Simulation summary

1. Zr4CoNi (Cmme): DFT-PBEsol ΔE_f -0.32 eV/atom
2. FeGa2In2NO7Zn (P3m1, trigonal): r2SCAN+U ΔE_f -1.69 eV/atom